Calculated properties

Bi2AlS4I [C2/m, no. 12]; hybrid DFT (HSE06); calculated energy band gap 2.27 eV
La2PdPtGa2N2 [P2_1/m, no. 11]; DFT (PBEsol); calculated energy band gap 0.00 eV